When a (100)-oriented surface of La14MgIn (space group P4/mmm, No. 123) (La3Mg termination above 4 La) is calculated with r²SCAN, the vacuum work function is 2.83 eV.